DFT results

| crystal | space group | case | functional | remark | result |
|---|---|---|---|---|---|
| Cs2AgIn3F12 | R-3m | - | r2SCAN+rVV10 | - | volume per atom 18.1 Å³/atom |
| Mg2Pt3O8 | C2/m | - | r²SCAN | - | ⟨ħω_LO⟩ 66 meV |
| InCr2VO6 | R3 | at 300 K | r2SCAN+U | - | median MFP of heat-carrying phonons 100 nm; median phonon group velocity (heat-carrying modes) 3.8 km s⁻¹; median heat-carrier lifetime 20 ps |
| La2SbN | P4/nmm | (001) surface | r2SCAN+rVV10 | - | surface energy 0.48 J/m^2 |
| Cu2AuSn4 | R-3m | - | r²SCAN | - | color coordinate L* 91; a* coordinate in CIELAB color space -2; b* 1; C* value in CIELAB color space 2 |
| ordered Au2Te0.5Se2.5 | I4/m | lattice fixed to that of Ag4TeSe5 | GGA-PBEsol | - | Au-site bond length averaged over the 6 nearest neighbours 2.729 Å |
| LiAlSnSe4 | I-4 | (112) surface plane | r²SCAN | - | surface energy 0.55 J/m^2 |
| K2HgO2(001) on top of Sr3P2O8(0001) | - | - | r2SCAN+rVV10 | - | work of interfacial separation 0.668 J/m^2; minimum interfacial distance 2.48 Å; interface dipole -0.936 eV |
| BiTeI | P21/m | - | r2SCAN+rVV10 | - | volume per atom 38.9 Å³/atom |
| SrHCl | P4/nmm | - | r2SCAN+U ΔSCF, scaled to measurement | - | est. first 4f-to-5d transition energy of Ce(III) in absorption 3.69 eV |
| Nb2MoIn | P4/mmm | - | r²SCAN | - | Nb 4d contribution to N(EF) in states per eV per Nb atom 1.01; Mo 4d contribution to N(EF) in states per eV per Mo atom 0.38; In 5s contribution to N(EF) in states per eV per In atom 0.011; In 5p contribution to N(EF) in states per eV per In atom 0.12 |
| PmZnSbO | P4/nmm | - | r²SCAN | - | basal-plane hole effective mass 0.24 mₑ; hole effective mass along the c axis 1.9 mₑ |
| KNaS | Pnma | P on S's site, in the growth that favours it most | r2SCAN with HSE06 band edges | - | midgap formation energy 0.92 eV |
| MoO2 | R3m | at 300 K | r2SCAN+U+rVV10 | - | κ-weighted median phonon group velocity for transport along the most conductive direction 4.4 km s⁻¹; median lifetime of phonons carrying heat along the best-conducting direction 23 ps |
| Ca2Ir3AuGe4 | P-4m2 | - | r²SCAN | - | unscreened free-electron (Drude) plasma energy 3.95 eV; lowest principal unscreened plasma frequency 2.49 eV; first (lowest) plasmon energy 16.82 eV; Q_LSP (−ε′/ε″) at 633 nm 1.0; opaque-surface solar absorptance α_sol 35 %; daylight transmission at 10 nm thickness 41 % |
| SrAuScTe3 | Pnma | - | r2SCAN+rVV10 shifted to the HSE06 gap | - | refractive index along the a axis at 589 nm 3.91; b-axis refractive index at 589 nm 3.82; index of refraction for c-polarized light (589 nm) 4.29 |
| Yb3AlO | Pm-3m | (100) surface plane | r²SCAN | - | non-dissociative NH3 adsorption energy with the r2SCAN functional -0.80 eV |
| Sr2ZnGe2OS6 | P-421m | - | r²SCAN | - | phonon free energy Fph(50 K) 41 meV/atom; phonon free energy Fph(100 K) 38 meV/atom; phonon free energy Fph(200 K) 22 meV/atom; phonon free energy Fph(298 K) -4 meV/atom; phonon free energy Fph(600 K) -124 meV/atom; phonon free energy Fph(1000 K) -342 meV/atom |
| Ca2AmNbO6 | Pc | - | r²SCAN | - | minimum Nb–O interatomic distance 1.97 Å; minimum Am–O interatomic distance 2.26 Å; minimum Ca–O interatomic distance 2.27 Å |
| Ba2HgAs2 | Cmc21 | - | r2SCAN+rVV10 | - | ΔEf -1.09 eV per atom |
| Sr3ZnTa2O9 | P-3m1 | (0001) surface, ending in half a plane of Zn over Sr | r²SCAN | - | surface relaxation Δz of the outer Zn atoms (relative to the slab center, outward positive) -0.63 Å |
| SnTaSe4 | C2/m | - | r2SCAN+rVV10 | - | theoretical band gap with SOC 0.00 eV |
| Sc2TiGeO7 | Cm | - | LDA | doubtful: the cell and its end members may not have kept one structure | E_mix (ref. Sc2Ge2O7 and Sc2Ti2O7, both C2/m) -6.491 meV/atom |
| Ti5FeCo4 | P4/mmm | - | r²SCAN | - | unscreened free-electron (Drude) plasma energy 4.23 eV; lowest principal unscreened plasma frequency 4.03 eV; first (lowest) plasmon energy 8.82 eV; opaque-surface solar absorptance α_sol 48 %; daylight transmission at 10 nm thickness 20 %; width of the hyperbolic region 0.00 eV |
| C4H7Cl3O | P21/c | - | r2SCAN+rVV10 | - | electron effective mass at 8° from the normal to the bc plane 1.1 mₑ; me* (8° from [001]) 1.3 mₑ; electron effective mass me* along the b direction 8.4 mₑ |
| NaV2O6H | C2/c | - | r2SCAN shifted to the HSE06 gap | - | RI (λ = 589 nm, ⊥ ab plane) 1.90; refractive index along the a axis at 589 nm 2.00; b-axis refractive index at 589 nm 2.00 |
| Zn2OF2 | Ibam | - | r²SCAN | - | density ρ 5.21 g/cm³ |
| NaLi2CoH6 | P-3m1 | - | r²SCAN | - | absolute value of the nuclear quadrupole coupling constant of lithium 0.187 MHz; highest Li NQR frequency 0.094 MHz; electric field gradient Vzz at Co 2.90 ×10²¹ V/m²; EFG asymmetry (Co) 0.00; absolute value of the nuclear quadrupole coupling constant of cobalt 29.5 MHz; highest Co NQR frequency 6.31 MHz |
| BaIn3 | P63/mmc | - | r²SCAN | - | density of states at the Fermi energy 0.52 per eV per atom |
| Zr2Ni14Si3 | R-3m | - | r²SCAN | - | minimum Ni–Si interatomic distance 2.31 Å; nearest-neighbour spacing d(Ni–Ni) 2.38 Å; minimum Zr–Ni interatomic distance 2.83 Å |
| Ta2Si | Pnma | (112) surface plane | r²SCAN | - | E_vac − EF 4.30 eV |
| Mo2P3 | P-6m2 | - | optPBE-vdW | - | lowest zone-centre optic mode frequency (negative when imaginary) 137.9 1/cm |